Computed values

compound	space group	functional	volume of the unit cell (hexagonal axes, 12 atoms) [Å³]
RbErS2	R-3m	PBEsol	313.5